First-principles data

PBEsol gives Y3Zn2Ga (P-3m1) a density of states within about 0.2 eV of the Fermi level of 0.918 states/eV per atom, a shear modulus (Hill average) of 39.12 GPa, a Young's modulus (Hill average) of 98.82 GPa, an elastic constant C11 of 133.0 GPa, an elastic constant C12 of 43.86 GPa and an elastic constant C13 of 32.81 GPa.